At the DFT-HSE06 level, MoIr2Cu (space group I4/mmm) shows a volume of the unit cell (8 atoms) of 110.2 Å³.

According to DFT-r2SCAN, F24 In3 Li2 Na1 Rh4 (space group R-3, no. 148) has a cell volume (hexagonal axes, Z = 3) of 1277 Å³.

According to DFT-r2SCAN, LiCH3 (space group I-43m, no. 217) has a cell volume (40 atoms) of 352.8 Å³.

According to DFT (LDA), Au1 F4 Rb1 (space group P4/mmm, no. 123) has a volume of the unit cell of 110.6 Å³ and a number of formula units Z of 1.

According to DFT-PBEsol, ordered HgSe0.5Te0.5 (space group P4/mmm, no. 123) has a cell volume of 100.4 Å³, a number of atoms in the cell of 4 and a volume per atom of 25.10 Å³.

According to SOGGA, Hf11 Ru1 (space group Immm, no. 71) has a unit cell volume of 493.7 Å³, a number of formula units Z of 2 and a volume per atom of 20.57 Å³.

At the DFT-HSE06 level, Cu8 Na2 Se5 (space group C2, no. 5) shows a volume of the unit cell of 545.4 Å³, a number of atoms in the cell of 30 and a volume per atom of 18.18 Å³.

At the DFT-r2SCAN level, scheelite CaWO4 shows a unit cell volume of 311.7 Å³ and a number of formula units Z of 4.

According to rVV10, rock-salt SrO has a volume of the conventional unit cell of 140.0 Å³ and a number of atoms in the cell of 8.

According to DFT-HSE06, Ca1 Hg1 Ni4 (space group F-43m, no. 216) (remark: doubtful: the cells may be in different spin or electronic states, so their differences needn't come from the stated change) has a unit cell volume of 351.6 Å³, a number of formula units Z of 4 and a volume per atom of 14.65 Å³.

According to DFT-PBEsol, α-PbO2-type GeO2 (space group Pbcn) has a unit-cell volume of 110.8 Å³ and a number of formula units Z of 4.

At the r2SCAN+rVV10 level, Al1 Ga1 Hg1 Se4 (space group I-4, no. 82) shows a unit cell volume of 356.9 Å³ and a number of formula units Z of 2.